Computed values

Task: estimate the LDA result for molybdenum diselenide in P-6m2, hexagonal.
Answer: volume of the unit cell 64.60 Å³ and number of atoms in the cell 3

Task: estimate the r2SCAN+rVV10 result for MoNO7Se in P-1, triclinic.
Answer: unit-cell volume 1098 Å³ and number of atoms in the cell 80

Task: estimate the HSEsol result for Br2NbS2 in C2/m, monoclinic.
Answer: conventional cell volume 507.2 Å³ and number of atoms in the cell 20

Task: estimate the PBEsol result for Ag8Pb in I4/mmm, tetragonal.
Answer: unit cell volume (Z = 2) 319.3 Å³

Task: estimate the PBEsol result for NbO8ScTaY in P2, monoclinic.
Answer: volume of the conventional unit cell (12 atoms) 143.6 Å³

Q: What does r²SCAN give for RbBiTe2 in R-3m?
A: The cell volume (hexagonal axes, 12 atoms) is 470.3 Å³.

Q: What does HSE06 give for AcNaPb2S3Se in Imm2, orthorhombic?
A: The unit cell volume is 439.9 Å³, the number of atoms in the cell is 16 and the volume per atom is 27.49 Å³.

Task: estimate the HSE06 result for BeSeTe3Zn3 in Pmm2, orthorhombic.
Answer: unit cell volume (Z = 1) 205.6 Å³

Task: estimate the r²SCAN result for ordered Zr2Al0.5In0.5 in Pmma, orthorhombic.
Answer: unit-cell volume (12 atoms) 257.8 Å³

Q: What does PET-OMat-S (machine-learned potential) give for In8N5P3 in P3m1, trigonal?
A: The conventional cell volume is 313.0 Å³ and the number of atoms in the cell is 16.

Task: estimate the r²SCAN result for triniobium aluminide in P6_3/mmc, hexagonal.
Answer: volume of the unit cell (8 atoms) 140.8 Å³

Task: estimate the r2SCAN+rVV10 result for Mg8Hg3MoTe12 in P1.
Answer: volume of the unit cell 807.1 Å³ and number of atoms in the cell 24